With HSE06 hybrid DFT, we obtain for monoclinic La6CO3N2 (C2/m) a calculated Eg of 0.00 eV. With SCAN, we obtain for trigonal AuLa2 (P-3m1) (at the lattice parameters of La2Ir) a D(E) averaged from about 0.2 eV below to about 0.2 eV above EF of 1.442 states/eV per atom. With r2SCAN+rVV10 shifted to the HSE06 gap, we obtain for orthorhombic PbNa2Br4 (Cmmm) a RI (long-wavelength limit) of 1.94, an ε∞ of 3.77, an optical constant n at 589 nm of 2.01, an optical birefringence (λ → ∞) of 0.017, a Δn(589 nm) of 0.019 and a Vd of 19. With r2SCAN meta-GGA, we obtain for a neutral carbon vacancy in tetragonal Rh2YB2C (I4/mmm) (carbon-rich environment) an energy of formation with atoms fixed at their unrelaxed positions of 0.67 eV and a ΔM_tot of 0.0 μ_B. With r2SCAN meta-GGA, we obtain for trigonal GaYGe (P3m1) (remark: metallic, and in good metals electrons carry most of the heat) a B/G of 1.60, a longitudinal wave velocity of 4.78 km s⁻¹, a shear sound velocity of 2.79 km s⁻¹, an average sound velocity of 3.10 km s⁻¹, a Debye temperature of 334 K and a minimum lattice thermal conductivity of 0.76 W m⁻¹ K⁻¹. With r2SCAN+rVV10, we obtain for monoclinic C7H9ClO3 (P21) a NN H–O separation of 0.97 Å, a NN C–H separation of 1.08 Å, a NN C–O separation of 1.23 Å, a shortest C–C distance of 1.34 Å and a NN C–Cl separation of 1.72 Å. Calculations on trigonal TaSnAlO6 (P-31c) with r2SCAN + SOC yield a spin-orbit-induced spin splitting in the valence band of 0.00 meV, a spin-splitting parameter α of the valence band of 0.00 eV Å, a conduction band spin-splitting energy of 0.00 meV and a coefficient α of the linear-in-k spin splitting in the conduction band of 0.00 eV Å. Calculations on Ir-193 Moessbauer spectrometry of orthorhombic IrScB4 (Pbam) with r2SCAN meta-GGA yield an Ir isomer shift relative to Ir metal of 0.02 mm/s. Calculations on CaGd4ON4 (I4/m) with r2SCAN meta-GGA yield an electric field gradient (EFG) Vzz at nitrogen nuclei of 0.56 ×10²¹ V/m², a η of the EFG at N of 0.47, a N quadrupolar coupling magnitude of 0.278 MHz and a position of the highest-frequency peak in the nitrogen NQR spectrum of 0.241 MHz. Calculations on orthorhombic NiPtCoMn (Pmmm) (under biaxial strain of -0.75% in the (001) plane) with DFT (PBEsol) yield a frequency of the lowest Γ-point optical mode (negative values denote imaginary frequencies) of 153.8 cm⁻¹. With r2SCAN meta-GGA, we obtain for orthorhombic FeSrOSe (Pnma) a maximum spin moment within an atomic sphere of 3.04 μ_B and a ΔE (lowest non-altermagnetic order minus lowest altermagnetic order) of -2.0 meV per magnetic atom. Calculations on Sc2OSe2 (Pnma) with r2SCAN meta-GGA yield a volume of 18.7 A^3/atom. With r2SCAN meta-GGA, we obtain for orthorhombic CuZrSi (Pnma) an imaginary part of the dielectric constant due to interband transitions at 0.5 eV of 38, an imaginary part of the dielectric constant due to interband transitions at 0.75 eV of 36, an imaginary part of the dielectric constant due to interband transitions at 1 eV of 26, an imaginary part of the dielectric constant due to interband transitions at 1.25 eV of 21, an imaginary part of the dielectric constant due to interband transitions at 1.5 eV of 19 and an imaginary part of the dielectric constant due to interband transitions at 2 eV of 19. Calculations on C18H20MnN4O8 (P-1) with r2SCAN+rVV10 shifted to the HSE06 gap yield a RI (long-wavelength limit) of 1.76, an ε∞ of 3.10, an optical constant n at 589 nm of 2.33, an optical birefringence (λ → ∞) of 0.415, a Δn(589 nm) of 1.642 and a photon energy at which the direct absorption coefficient reaches 1 μm⁻¹ of 2.11 eV. With r2SCAN+rVV10, we obtain for monoclinic C14H12CoN4O2 (C2/c) an average net Bader charge per Co atom of 1.33 e, an average net Bader charge per C atom of 0.44 e, an average net Bader charge per O atom of -1.27 e, an average net Bader charge per N atom of -1.45 e and an average net Bader charge per H atom of 0.07 e. With OFR2, we obtain for trigonal Mo3NbCN3 (P3m1) a volume of 10.3 A^3/atom. Calculations on tetragonal TiErGe (P4/nmm) with r2SCAN meta-GGA (remark: 4f levels left out) yield a calculated Eg of 0.00 eV. With r2SCAN meta-GGA, we obtain for monoclinic TiCdBaSe4 (P21/m) (under biaxial strain of +1% in the (100) plane) a maximum first-shell bond length around titanium of 2.393 Å and an out-of-plane strain ε⊥ for the (100) orientation of -0.736 %. With r2SCAN meta-GGA, we obtain for rhombohedral IrFe3Zr2 (R-3m) (remark: metallic, and in good metals electrons carry most of the heat) a B/G of 1.96, a longitudinal wave velocity of 5.32 km s⁻¹, a shear sound velocity of 2.93 km s⁻¹, an average sound velocity of 3.27 km s⁻¹, a Debye temperature of 390 K and a minimum lattice thermal conductivity of 1.0 W m⁻¹ K⁻¹. With r2SCAN+rVV10, we obtain for triclinic AlGaZnTeSe3 (P1) an E_form of -0.76 eV per atom. With r2SCAN meta-GGA, we obtain for monoclinic NiFeHf4P2 (Pm) a Hf 5d orbital occupancy per atom of 3.2, a barycentre of the filled part of the Hf 5d band referenced to the Fermi energy of -2.42 eV, a Fe 3d orbital occupancy per atom of 6.8, a barycentre of the filled part of the Fe 3d band referenced to the Fermi energy of -2.28 eV, a Ni 3d orbital occupancy per atom of 8.7 and a barycentre of the filled part of the Ni 3d band referenced to the Fermi energy of -2.52 eV. With r2SCAN+rVV10 with HSE06 band edges, we obtain for a thallium interstitial in monoclinic HfTl2Se3 (P21/m) (in the growth limit that most favours this defect) (remark: further charges may be stable) a defect formation energy with EF halfway between the VBM and CBM of 1.40 eV. Calculations on cubic Bi4Ca12N3Se (Im-3m) with r2SCAN+rVV10 yield a rigidity modulus of 39.1 GPa, a modulus of elasticity of 93.9 GPa, a Poisson's ratio ν of 0.20, a calculated density of 4.75 g/cm^3, a bulk modulus (K) of 52.1 GPa and a universal anisotropy of 0.03. Calculations on triclinic CuBaP2O7 (P-1) with r2SCAN meta-GGA yield an elastic constant C44 of 28.7 GPa, an elastic constant C55 of 28.7 GPa, an elastic constant C66 of 20.1 GPa, an elastic constant C14 of -2.9 GPa, an elastic constant C15 of 0.2 GPa and an elastic constant C16 of 5.7 GPa.